TaSc₂Mg₂ (I4/mmm) by PET-MAD-S 1.6 (machine-learned potential) -> lowest optical phonon at the zone centre (negative if imaginary) 89.85 cm⁻¹
CrFeMgO₄ (P4₁22), evaluated at temperature T = 600 K by r2SCAN+U -> lattice thermal conductivity (a) 14 W/(m K), lattice thermal conductivity (b) 14 W/(m K), lattice thermal conductivity (c) 15 W/(m K)
LaScMg6 (P4/mmm) by r²SCAN -> colour CIELAB (L*) 82, colour CIELAB (a*) -3, colour CIELAB (b*) 11, colour CIELAB (C*) 11
MgHo₂ (1 0 2) (I4/mmm) by r2SCAN+rVV10 -> work function 3.43 eV
I-42d CuAlSe2(110) on Fd-3m Si(110) by HSE (remark: not checked against measurements) -> valence offset (film less substrate) -0.74 eV
AmAl₂Br₈ (P2/c) by r2SCAN+rVV10 -> volume 31.9 Å³/atom
HfNbCS (P63mc) by r²SCAN -> density 9.199 g/cm³, mean distance to the nearest neighbour 2.339 Å
AuMoTi₂ (P4/mmm) by vdW-DF-cx -> volume 16.0 Å³/atom
IrTlBr₆ (C2/m) by r2SCAN+rVV10 -> energy above hull 53 meV/atom, cohesive energy 2.78 eV/atom, density 5.48 g/cm³, formation energy with spin-orbit coupling -0.420 eV/atom
NbSc₂Ge₂ (P4/mbm) by r²SCAN -> states at the Fermi level 0.34 per eV per atom
Ba6TeSe3S2 (C2/m), at 600 K by r2SCAN+rVV10 -> lattice thermal conductivity within one 100 nm grain (a) 1.1 W/(m K), lattice thermal conductivity within one 100 nm grain (b) 1.3 W/(m K), lattice thermal conductivity within one 100 nm grain (c) 1.2 W/(m K)
SnAgLi₂ (F4̄3m) by r²SCAN -> theoretical band gap 0.00 eV